YVO4 in I41/amd, Ca substituting for V, 1 in 6 by HSE (remark: doubtful) -> computed maximum bandgap in the neighbourhood of the Fermi energy 1.835 eV [expt.: undoped YVO4 (I41/amd): band gap = 3.8 eV]
trigonal AgAsSeO6 in P312, at a temperature of 300 K by r²SCAN -> lattice heat conductivity 5.9 W/m-K, kL (no isotope scattering) 6.0 W/m-K, lattice thermal conductivity at a grain size of 100 nm 5.1 W/m-K, thermal diffusivity of the lattice 2.4 mm²/s, CV 2.46 MJ/(m³ K), specific-heat-weighted anharmonic phonon linewidth in percent of frequency 1.5
trirutile ZnTa2O6 (110), terminated by 2 O, with O beneath, from the bulk band edges by r²SCAN -> surface EA 4.19 eV
BaCaO2 in Pnma by r²SCAN -> hull distance 59 meV per atom, atomisation energy per atom 5.38 eV per atom, ρ_calc 4.94 g/cm^3
rhombohedral RbSbTe2 in R-3m by r²SCAN+rVV10 shifted to the HSE06 gap -> n⊥c (λ = 589 nm) 5.31, index of refraction along c at a wavelength of 589 nm 3.66
PdTe2/BiOI monolayer contact by r²SCAN+rVV10 with HSE06 band edges (remark: this method failed a lab check: a barrier's change between two contacts, against spectra) -> hole barrier height 2.13 eV
orthorhombic La2Ir3Pd2B4 in Fmmm by r²SCAN -> rigidity modulus 70.1 GPa, Young modulus 187 GPa, Poisson's coefficient ν 0.34, ρ_calc 11.4 g/cm^3, bulk modulus B 188 GPa, universal anisotropic index 0.63
orthorhombic Na3AgGe in Cmcm by r²SCAN -> Ag 4d partial density of states at the Fermi level per eV per Ag atom 0.018, Ge 4s partial density of states at the Fermi level per eV per Ge atom 0.007, Ge 4p partial density of states at the Fermi level per eV per Ge atom 0.28
non-crystalline AlN, C_i defect by HSE (remark: this method missed its lab check in oxides; a learned potential made the glass; only 2 of 6 sites gave a value) -> standard deviation of the site distribution of vertical levels for the 0 to -1 transition, referenced to the valence band top 0.29 eV
rhombohedral Cu2MnTi3S8 in R-3m by r²SCAN -> Cu 3d partial density of states at the Fermi level per eV per Cu atom 0.10, Mn 3d partial density of states at the Fermi level per eV per Mn atom 0.34, Ti 3d partial density of states at the Fermi level per eV per Ti atom 0.75, S 3p partial density of states at the Fermi level per eV per S atom 0.13
hexagonal Sr4OI6 in P63mc by r²SCAN+rVV10 and r²SCAN -> effective LO phonon energy ħω_LO 21 meV
RbLiPuCl5 in C2/c by r²SCAN+rVV10 -> hull distance 66 meV per atom, atomisation energy per atom 3.92 eV per atom, ρ_calc 3.52 g/cm^3, spin-orbit-corrected formation energy per atom -2.313 eV per atom
orthorhombic V2Co3B2 in Cmmm by r²SCAN -> mean V Bader volume 8.5 Å3, mean Co Bader volume 11.7 Å3, mean B Bader volume 8.2 Å3
tetragonal Cs2CaH4 in I4/mmm by r²SCAN -> bulk modulus 16 GPa
orthorhombic Th4Sb3Te in Cmmm by r²SCAN -> volume 32.2 Å3/atom
monoclinic BaAu2GeSe2S2 in C2 by r²SCAN+rVV10 and r²SCAN (remark: signs depend on the cell's orientation) -> piezoelectric stress coefficient e14 0.11 C/m2, piezoelectric stress coefficient e16 -0.04 C/m2, piezoelectric stress coefficient e21 -0.15 C/m2, piezoelectric stress coefficient e22 -0.18 C/m2, piezoelectric stress coefficient e23 0.21 C/m2, piezoelectric stress coefficient e25 -0.04 C/m2